First-principles data

r²SCAN gives Cs2Pa3IrO12 (C2/m) an E_form of -2.71 eV/atom.
r²SCAN+U gives PbCrO(BO3) (Pnma) an E_form of -2.25 eV/atom.
r²SCAN gives MgCoSi2 (Cmcm) an E_form of -0.29 eV/atom.
r²SCAN predicts that Nb2MnFe3 (P6_3/mmc, No. 194) has an E_form of -0.03 eV/atom.
r²SCAN+rVV10 predicts that K3Tl3GeBr8 (R-3m) has an E_form of -1.26 eV/atom.
r²SCAN+U gives PuP4O12 (C2/m, No. 12) an E_form of -2.63 eV/atom.
r²SCAN+U predicts that CaAgCu2F8 (I-4, No. 82) has an E_form of -2.24 eV/atom.
r²SCAN predicts that HoCuGe (P6_3/mmc, No. 194) has an E_form of -0.77 eV/atom.